We ran AM05 on RbK3S2 (space group P-4m2, no. 115) and found that its volume of the conventional unit cell is 206.8 Å³ and its number of formula units Z is 1.
We ran r²SCAN on the barium platinum phosphide BaPt<sub>3</sub>P<sub>3</sub> (space group Pm-3n) and found that its volume of the conventional unit cell (14 atoms) is 289.0 Å³.
When CsRbSnI<sub>4</sub>Br<sub>2</sub> (space group I-4m2) is calculated with LDA, the volume of the conventional unit cell is 675.3 Å³ and the number of atoms in the cell is 18.
We ran PET-MAD-S 1.6 (machine-learned potential) on the sodium indium zirconium fluoride NaInZrF<sub>6</sub> (space group P312) and found that its volume of the conventional unit cell is 167.2 Å³ and its number of atoms in the cell is 9.